{"compound": "Ga3PdSr", "space_group": "Cmcm, orthorhombic", "method": "r²SCAN", "resistivity rise at 300 K [% per K]": 0.35, "resistivity at 77 K [μΩ cm]": 3.9, "resistivity of 8nm wire along best of three axes at 300 K [μΩ cm]": 39, "current weighted mean free path at 300 K [nm]": 11, "Drude lifetime at 300 K [fs]": 13, "electronic thermal conductivity by Wiedemann Franz at 300 K [W/(m K)]": 33}
{"compound": "AsSe2", "space_group": "C2/m", "method": "HSE06", "computed least direct gap [eV]": 0.91}
{"compound": "Ga2Ge3N4", "space_group": "R-3m, rhombohedral", "method": "r²SCAN", "density [g/cm³]": 5.64, "energy above competing phases [meV/atom]": 219, "cohesive energy [eV/atom]": 4.19, "states at Fermi level [per eV per atom]": 0.09}
{"compound": "Ga2Zn5Mg", "space_group": "Immm, orthorhombic", "method": "r²SCAN", "unscreened plasma energy of free electrons [eV]": 6.95, "least unscreened plasma energy over polarisations [eV]": 6.46, "lowest plasmon [eV]": 12.68, "plasmonic quality −ε1/ε2 at 633 nm": 0.51, "sunlight absorbed by an opaque piece [%]": 25, "daylight through a 10 nm film [%]": 13}
{"compound": "TaFeSi", "space_group": "P21/m", "method": "r²SCAN", "states at the Fermi level per eV per atom of its element (Ta 5d)": 0.57, "states at the Fermi level per eV per atom of its element (Fe 3d)": 0.77, "states at the Fermi level per eV per atom of its element (Si 3p)": 0.11}
{"compound": "InZnCuTi", "space_group": "Pmmm, orthorhombic", "method": "r²SCAN", "states at the Fermi level per eV per atom of its element (Ti 3d)": 0.97, "states at the Fermi level per eV per atom of its element (Cu 3d)": 0.11, "states at the Fermi level per eV per atom of its element (Zn 3d)": 0.008, "states at the Fermi level per eV per atom of its element (In 5s)": 0.013, "states at the Fermi level per eV per atom of its element (In 5p)": 0.27}
{"compound": "Cs4Hg3ZnIn2Al2Te12", "space_group": "C2/c", "system": "(110) surface", "method": "r²SCAN", "surface energy [J/m2]": 0.21}
{"compound": "BN (110) (F-43m)/Gd2O3 (110) (Ia-3)", "method": "r2SCAN+rVV10", "work of separation [J/m²]": 1.89, "shortest distance across [Å]": 1.46, "interface dipole [eV]": 3.17}
{"compound": "HfY2O5", "space_group": "Pnma, orthorhombic", "method": "DD-r2SCANH with spin-orbit coupling", "computed band gap [eV]": 5.56}
{"compound": "V8SiGe3", "space_group": "P422", "method": "TM", "density of states within about 0.4 eV of the Fermi level [states/eV per atom]": 0.958}
{"compound": "Ga2AuAgTe4", "space_group": "I-4, tetragonal", "system": "at 300 kelvin", "method": "r2SCAN+rVV10", "lattice thermal conductivity within one 100 nm grain (a) [W/(m K)]": 0.48, "lattice thermal conductivity within one 100 nm grain (b) [W/(m K)]": 0.48, "lattice thermal conductivity within one 100 nm grain (c) [W/(m K)]": 0.40}
{"compound": "HgCaBaP2", "space_group": "Cmc21, orthorhombic", "method": "HSE06", "computed band gap [eV]": 1.18}
{"compound": "SrAs2O6", "space_group": "P-31m, trigonal", "method": "HSE06", "computed band gap [eV]": 5.60}
{"compound": "MnY2Se4(110) surface", "space_group": "Fd-3m, cubic", "system": "terminated by a half-occupied layer of YSe2 over YMnSe2, from the bulk band edges", "method": "HSE06", "surface electron affinity [eV]": 4.66}
{"compound": "Zr2HfC2", "space_group": "C2/c, monoclinic", "method": "r²SCAN", "share of the positive part of the expansion at 300 K that modes with a negative Grüneisen parameter cancel, by r2SCAN [%]": 0.00, "mean linear thermal expansion at 300 K in the full quasi-harmonic approximation by r2SCAN [10⁻⁶/K]": 5.6}
{"compound": "VAgTl2Cl6", "space_group": "C2/m, monoclinic", "method": "r2SCAN+U+rVV10", "hole mass (along b) [m_e]": 7.9, "hole mass (at 11° from c) [m_e]": 11, "hole mass (at 11° from the normal to the bc plane) [m_e]": 19}
{"compound": "TiSr2BaO5", "space_group": "Immm, orthorhombic", "method": "r²SCAN", "rms displacement along one axis at 298 K (Ba) [Å]": 0.098, "rms displacement along one axis at 298 K (Sr) [Å]": 0.073, "rms displacement along one axis at 298 K (Ti) [Å]": 0.069, "rms displacement along one axis at 298 K (O) [Å]": 0.089}
{"compound": "OsDyB2", "space_group": "Pnma, orthorhombic", "method": "r²SCAN", "mean Bader charge (Dy) [e]": 1.57, "mean Bader charge (Os) [e]": -0.52, "mean Bader charge (B) [e]": -0.52}
{"compound": "C4H14N2O10Te2V2", "space_group": "P-1, triclinic", "method": "r2SCAN+U+rVV10 and r2SCAN+U", "electron Frohlich coupling": 7.19, "hole Frohlich coupling": 6.58, "mean longitudinal polar phonon [meV]": 56}
{"compound": "TiO", "space_group": "P-62m, hexagonal", "system": "gallium replacing titanium (6-fold site), 1/18 substitution", "method": "GFN1-xTB (tight binding)", "density of states within about 0.4 eV of the Fermi level [states/eV per atom]": 1.259}
{"compound": "Ca2NH", "space_group": "P-3m1, trigonal", "method": "HSE06", "remark": "without LO-TO splitting", "top optical phonon [cm-1]": 777}
{"compound": "CdFeRh4Al2", "space_group": "P4/mmm", "method": "r2SCAN+rVV10", "net moment [μB/atom]": 0.57}
{"compound": "trirutile Ta2ZnO6", "system": "nickel replacing zinc, 1/4 substitution", "method": "HSE06", "computed widest gap near the Fermi level [eV]": 4.450, "computed gap between filled and empty levels [eV]": 4.450, "net spin moment of the cell [μB]": 2, "largest spin moment on one atom [μB]": 1.762, "lab value": "undoped Ta2ZnO6 (Pbcn): band gap = 4.36 eV"}
{"compound": "Li as an interstitial at the interface of Si0.5Ge0.5 on Si(001)", "system": "0.84×10¹⁴ per cm²", "method": "r²SCAN", "remark": "the alloy is an ordered stand-in", "segregation energy (from the interior of Si) [eV]": -0.06, "segregation energy (from the interior of Si0.5Ge0.5) [eV]": -0.01}